{"formula": "Ta3Fe3Co5Sn", "sg": "Cm", "xc": "PBEsol", "cell volume V [Å³]": 301.0, "number of formula units Z": 2}
{"formula": "langasite-type Sr3Ga2Ge4O14", "xc": "PBEsol", "cell volume V [Å³]": 296.9, "number of formula units Z": 1}
{"formula": "GaAl7P8", "sg": "P3m1", "xc": "r2SCAN", "cell volume V [Å³]": 328.5, "number of formula units Z": 1}
{"formula": "CsAgCdO2", "sg": "C2/m", "xc": "r2SCAN+rVV10", "cell volume V [Å³]": 403.3, "number of atoms in the cell": 20}